1. cubic BaSrNb2O6 (Fm-3m): PBE unit-cell volume 546.7 Å³, number of formula units Z 4